Calculated properties

* CuNbO₃ in P2₁/c, #14: GW (G₀W₀@r2SCAN) Z(VBM) 0.61, CBM quasiparticle weight Z 0.74